With r²SCAN, we obtain for Hf2WC3 [Immm, No. 71] a magnetization M of 0.00 μ_B/atom.
With r²SCAN, we obtain for AcZr5Ga3 [Pbcm, No. 57] (remark: the magnetic order is undecided) a magnetization M of 0.02 μ_B/atom.
With r²SCAN, we obtain for Sr2TiIrO6 [C2/m, No. 12] a magnetization M of 0.10 μ_B/atom.
With r2SCAN+rVV10, we obtain for Sr2LaSi5 [Cmcm, No. 63] a magnetization M of 0.00 μ_B/atom.